First-principles data

Q: What does r²SCAN give for IrCo3 in Pm-3m (on the lattice of IrPd3) (remark: doubtful)?
A: The average DOS within approximately ±0.2 eV of the Fermi level is 0.856 states/eV per atom.

Q: What does AM05 give for W2AlC in P63/mmc?
A: The average DOS within approximately ±0.2 eV of the Fermi level is 0.604 states/eV per atom.

Task: estimate the r2SCAN+rVV10 shifted to the HSE06 gap result for C$_3$H$_9$B$_3$Cl$_9$N$_3$Si$_3$ in R3c, rhombohedral.
Answer: threshold energy for direct absorption of 1 per micrometer 6.55 eV, calculated excess of the optical onset over the energy gap 0.23 eV, threshold energy for direct absorption of 10 per micrometer 6.61 eV, α at 589 nm (direct transitions only) 0.00 per μm and ideal PCE at 0.5 μm absorber thickness (direct transitions only) 0.0 %

Task: estimate the r²SCAN result for Pd$_2$Cu$_5$Au$_2$ in C2/m, monoclinic.
Answer: unscreened Drude plasma energy 6.74 eV, minimum unscreened ħω_p over polarizations 6.46 eV, −ε′/ε″ (633 nm) 0.69, fraction of incident sunlight absorbed by an opaque specimen 29 %, luminous transmittance T$_{lum}$ for a 10 nm thin film 30 % and width of the hyperbolic frequency range 0.00 eV

Task: estimate the PBEsol+SOC result for HfNbC$_2$ in R3m, rhombohedral (remark: doubtful: it includes the strain energy of another functional's geometry).
Answer: ΔH$_f$ -0.58 eV per atom

Q: What does r2SCAN with HSE06 band edges give for a vacant arsenic site in Mg$_2$AsN$_3$ in Cmc2$_1$, orthorhombic (in equilibrium with the phases into which the crystal would decompose) (remark: further charges may be stable)?
A: The formation energy E$_f$ of the defect with charge +3 for a Fermi level at the top of the valence band is 1.84 eV, the formation energy E$_f$ of the defect with charge +2 for a Fermi level at the top of the valence band is 2.62 eV, the formation energy E$_f$ of the defect with charge +1 for a Fermi level at the top of the valence band is 3.33 eV, the formation energy E$_f$ of the defect with charge 0 for a Fermi level at the top of the valence band is 5.62 eV, the formation energy E$_f$ of the defect with charge -1 for a Fermi level at the top of the valence band is 7.73 eV and the formation energy E$_f$ of the defect with charge -2 for a Fermi level at the top of the valence band is 11.41 eV.

Q: What does r²SCAN give for a neutral vacant germanium site in Mo$_5$Ge$_3$ in I4/mcm, tetragonal (site 4a at 0 0 0.25, Ge-rich)?
A: The ΔE$_f$ is 0.95 eV.

Task: estimate the r2SCAN+rVV10 result for KBaPS$_4$ in Pnma, orthorhombic.
Answer: ΔH$_f$ -1.40 eV per atom

Task: estimate the r2SCAN+rVV10 result for CaY$_5$Te$_6$ in C2/m, monoclinic.
Answer: N_3d(E$_F$) of Ca in states/(eV·Ca atom) 0.26, N_4d(E$_F$) of Y in states/(eV·Y atom) 0.90, N_5s(E$_F$) of Te in states/(eV·Te atom) 0.007 and N_5p(E$_F$) of Te in states/(eV·Te atom) 0.070

Task: estimate the HSE result for yttrium orthoscandate in Pnma, orthorhombic.
Answer: calculated E$_g$^dir 6.33 eV and calculated band-gap energy (incl. SOC) 6.33 eV
In the lab, YScO3 (phase not stated) shows a band gap of 5.8 eV (film, co-sputtered on Ge).

Q: What does strained cells' stresses (r2SCAN) give for BaGa$_4$O$_7$ in C2/c, monoclinic?
A: The longitudinal modulus used as AMSET input is 146 GPa.

Task: estimate the r²SCAN result for MnFeZn$_6$ in P4/mmm, tetragonal.
Answer: ΔH$_f$ -0.06 eV per atom

Q: What does HSE give for MgNiP2O7 in P21/c?
A: The calculated E$_g$^dir is 5.76 eV.

Task: estimate the r²SCAN result for VFe$_{11}$Si$_4$ in R$\bar{3}$m, rhombohedral.
Answer: N_3d(E$_F$) of V in states/(eV·V atom) 0.32, N_3d(E$_F$) of Fe in states/(eV·Fe atom) 0.66 and N_3p(E$_F$) of Si in states/(eV·Si atom) 0.19

Task: estimate the r²SCAN result for Mo$_2$CrSi in P4$_2$/mmc, tetragonal.
Answer: real part ε$_1$ of the complex permittivity for 633 nm light 6.2 and imaginary part of the dielectric function at 633 nm 33

Task: estimate the r²SCAN result for Mn$_2$AlSi in I4/mmm, tetragonal.
Answer: volumetric mass density 5.32 g/cm^3

Q: What does r2SCAN+rVV10 give for the (001) face of grumiplucite (Bi$_2$HgS$_4$) in C2/m, monoclinic?
A: The γ$_{surf}$ is 0.32 J m⁻².

Task: estimate the r2SCAN+rVV10 result for LaSn$_2$Bi in P4/mmm, tetragonal.
Answer: principal component of the electric field gradient at the lanthanum site 2.02 ×10²¹ V/m², asymmetry parameter η of the La EFG tensor 0.00, La quadrupolar coupling constant C$_Q$ (absolute value) 10.1 MHz, frequency of the uppermost La NQR line 2.16 MHz, principal component of the electric field gradient at the tin site 18.5 ×10²¹ V/m² and asymmetry parameter η of the Sn EFG tensor 0.00

Task: estimate the r²SCAN result for InGa$_2$Al$_2$N$_5$ in I$\bar{4}$m2, tetragonal.
Answer: ΔH$_f$ -0.88 eV per atom

Task: estimate the r²SCAN result for Mg$_5$SeS$_4$ in I4/mmm, tetragonal.
Answer: frequency of the strongest IR mode 212 cm⁻¹, intensity of the strongest IR band 3051 km/mol, ΣI_IR 5468 km/mol and maximum polar-mode LO frequency ω$_{LO}$ 406 cm⁻¹

Task: estimate the r2SCAN with the coupling to phonons result for ScZrN in P$\bar{6}$m2, hexagonal.
Answer: Sommerfeld coefficient γ (r2SCAN, SOC-corrected where applicable) 2.76 mJ/(mol K²)

Q: What does r²SCAN give for Bi$_2$InNbO$_7$ in Imma, orthorhombic?
A: The indium 5p occupation number per atom is 0.7, the centroid of the occupied In 5p PDOS (E$_{VBM}$ = 0) is -3.32 eV, the niobium 4d occupation number per atom is 2.5, the centroid of the occupied Nb 4d PDOS (E$_{VBM}$ = 0) is -4.08 eV, the oxygen 2p occupation number per atom is 4.9 and the centroid of the occupied O 2p PDOS (E$_{VBM}$ = 0) is -2.52 eV.

Task: estimate the r2SCAN with hybrid band edges result for the Ga$_{0.8}$Sr$_{0.2}$O$_{1.4}$/GaN insulator-semiconductor interface (remark: a learned potential made the glass; this method failed a lab check: barrier for electrons).
Answer: conduction band offset (insulator relative to the semiconductor) 0.726 eV

Task: estimate the r2SCAN with HSE06 band edges result for N on C's site in CaB2C2 in I4/mcm.
Answer: (+/0) defect level above the top of the valence band 0.97 eV and (+/0) defect level below the bottom of the conduction band 0.03 eV

Task: estimate the r²SCAN result for MnRuP in P$\bar{6}$2m, hexagonal.
Answer: perceptual lightness L* 76, CIE a* 1, yellowness (b*) -2 and C*$_{ab}$ 3

Task: estimate the r²SCAN result for YbNiCu4 in F-43m.
Answer: interband imaginary permittivity ε″ at 3 eV 9.1 and interband imaginary permittivity ε″ at 5 eV 8.2

Q: What does r²SCAN give for Hf3N2 in R-3c?
A: The Drude plasma frequency is 3.02 eV, the v$_F$,rms is 3.99 ×10⁵ m/s, the product of electrical resistivity ρ and carrier mean free path λ is 23.0 ×10⁻¹⁶ Ω m², the minimum plasma frequency is 2.70 eV, the Drude plasma energy (maximum over directions) is 3.58 eV and the ρ$_{0λ}$ along the best axis is 16.6 ×10⁻¹⁶ Ω m².

Q: What does r2SCAN+rVV10 shifted to the HSE06 gap give for Na2LaScTe4 in P2/m?
A: The calculated excess of the optical onset over the energy gap is 0.66 eV, the threshold energy for direct absorption of 10 per micrometer is 2.50 eV, the α at 589 nm (direct transitions only) is 0.35 per μm and the ideal PCE at 0.5 μm absorber thickness (direct transitions only) is 13.5 %.

Task: estimate the r2SCAN+U result for Ag2PuO4 in Cmmm.
Answer: cell volume per atom 18.4 Å3/atom

Task: estimate the r²SCAN result for the (20$\bar{1}$) face of LaAg$_2$F$_6$ in C2/m, monoclinic (F termination above Ag, F and F).
Answer: direction-averaged surface stress (tensile positive) -0.1 N/m

Q: What does HSE give for a vacant oxygen site in zinc diselenite in Pbcn, orthorhombic (site 8d at 0.2 0.21 0.16) (remark: further charges may be stable)?
A: The (2+/+) defect level above the top of the valence band is 1.52 eV, the (2+/+) defect level below the bottom of the conduction band is 2.88 eV, the (+/0) defect level above the top of the valence band is 1.70 eV and the (+/0) defect level below the bottom of the conduction band is 2.70 eV.

Q: What does r²SCAN give for CaRu$_2$Si$_2$ in I4/mmm, tetragonal?
A: The cell volume per atom is 16.9 Å3/atom.